{"compound": "Th2SnPo", "space_group": "P63/mmc", "method": "DFT-r2SCAN", "cell volume (8 atoms) [Å³]": 274.2, "volume per atom [Å³]": 34.28}
{"compound": "In2BAlSb4", "space_group": "Pm", "method": "DFT-PBEsol", "unit-cell volume (8 atoms) [Å³]": 229.2, "volume per atom [Å³]": 28.65}
{"compound": "Sn3Ge2C9", "space_group": "R3m", "method": "rev-vdW-DF2", "unit cell volume (hexagonal axes, Z = 3) [Å³]": 503.4, "volume per atom [Å³]": 11.99}
{"compound": "Nb", "method": "DFT-PBEsol", "unit cell volume (2 atoms) [Å³]": 34.92}
{"compound": "VRhPd6", "space_group": "P4/mmm", "method": "DFT-r2SCAN", "cell volume V (Z = 1) [Å³]": 117.0}
{"compound": "MgSc2In", "space_group": "Fm-3m", "method": "HSE03", "conventional cell volume (Z = 4) [Å³]": 358.2, "volume per atom [Å³]": 22.39}
{"compound": "Pd5CuSn6", "space_group": "P-3m1", "method": "DFT (LDA)", "unit cell volume [Å³]": 228.3, "number of formula units Z": 1, "volume per atom [Å³]": 19.03}
{"compound": "Ga2BP3", "space_group": "P3m1", "method": "DFT-PBE", "volume of the unit cell [Å³]": 108.5, "number of formula units Z": 1, "volume per atom [Å³]": 18.08}
{"compound": "ZrPt2S2Se4", "space_group": "P3m1", "method": "DFT (LDA)", "cell volume V (9 atoms) [Å³]": 180.1}
{"compound": "BaMg2P2", "space_group": "P-3m1", "method": "SevenNet-0 (machine-learned potential)", "cell volume V [Å³]": 128.5, "number of atoms in the cell": 5}
{"compound": "CsRbGa2BrCl5", "space_group": "Imm2", "method": "PET-OMat-S+D3(BJ) (machine-learned potential)", "volume of the unit cell (20 atoms) [Å³]": 583.7, "volume per atom [Å³]": 29.19}
{"compound": "Ag2In2STe2Se", "space_group": "C2", "method": "TM", "remark": "doubtful: this method may have relaxed the cell to another structure than the given one", "unit cell volume [Å³]": 454.9, "number of formula units Z": 2}
{"compound": "Ti6Ga2C", "space_group": "Fm-3m", "method": "DFT-r2SCAN", "remark": "doubtful", "conventional cell volume (Z = 4) [Å³]": 547.8}
{"compound": "TaLuS2", "space_group": "P-6m2", "method": "r2SCAN+SOC", "volume of the unit cell [Å³]": 83.45, "number of atoms in the cell": 4}
{"compound": "Cs3RbOI2", "space_group": "Immm", "method": "DFT-HSE06", "conventional cell volume (14 atoms) [Å³]": 648.8, "volume per atom [Å³]": 46.35}
{"compound": "GaSc3N4", "space_group": "Imm2", "method": "DFT-r2SCAN", "cell volume V (16 atoms) [Å³]": 206.8}
{"compound": "RbFeAs", "space_group": "P4/nmm", "method": "r2SCAN+rVV10", "unit cell volume [Å³]": 145.4, "number of formula units Z": 2}
{"compound": "Cd2SiGeP4", "space_group": "I-4", "method": "DFT-PBEsol", "cell volume V [Å³]": 344.9, "number of formula units Z": 2}
{"compound": "InGa2Al3P6", "space_group": "P3m1", "method": "GFN1-xTB (tight binding)", "volume of the unit cell [Å³]": 269.3, "number of formula units Z": 1}
{"compound": "K2TiNbO6", "space_group": "Fm-3m", "method": "DFT-PBEsol", "cell volume (Z = 4) [Å³]": 493.3}
{"compound": "Sn2Bi2Te5", "space_group": "Cm", "method": "AM05", "volume of the conventional unit cell (18 atoms) [Å³]": 614.0}
{"compound": "MgBe2ZnSe4", "space_group": "P-42m", "method": "DFT-r2SCAN", "unit cell volume [Å³]": 165.4, "number of atoms in the cell": 8, "volume per atom [Å³]": 20.67}
{"compound": "LuNiGa2", "space_group": "Cmcm", "method": "DFT-r2SCAN", "unit cell volume [Å³]": 259.7, "number of formula units Z": 4}
{"compound": "WB2", "space_group": "R-3m", "method": "DFT-PBEsol", "cell volume V (hexagonal axes) [Å³]": 496.3, "number of atoms in the cell": 54}
{"compound": "Ba2YAgO4", "space_group": "P4/mmm", "method": "MACE-MPA-0+D3(BJ) (machine-learned potential)", "volume of the conventional unit cell [Å³]": 163.1, "number of formula units Z": 1}
{"compound": "half-Heusler LiCaAs", "method": "DFT-HSE06", "volume of the conventional unit cell [Å³]": 294.0, "number of atoms in the cell": 12}
{"compound": "NbP", "space_group": "Fm-3m", "method": "WC", "volume of the conventional unit cell [Å³]": 128.2, "number of atoms in the cell": 8}
{"compound": "Ba2YGaTe5", "space_group": "Cmc21", "method": "DFT-r2SCAN", "unit cell volume (Z = 4) [Å³]": 1310}
{"compound": "ZrCuSiP", "space_group": "P4/nmm", "method": "DFT-PBEsol", "unit cell volume [Å³]": 118.5, "number of formula units Z": 2, "volume per atom [Å³]": 14.81}
{"compound": "TlCa2I5", "space_group": "Cc", "method": "DFT-PBE", "volume of the unit cell [Å³]": 1440, "number of atoms in the cell": 32}
{"compound": "B2 TiRu", "space_group": "Pm-3m", "method": "DFT-r2SCAN", "unit cell volume (2 atoms) [Å³]": 28.92}
{"compound": "K2LiScBr6", "space_group": "P4/mcc", "method": "DFT-r2SCAN", "unit cell volume [Å³]": 597.3, "number of formula units Z": 2, "volume per atom [Å³]": 29.86}